* In₂MoRuSe₆ (P1, triclinic): r²SCAN+rVV10 total magnetic moment 0.00 μB per formula unit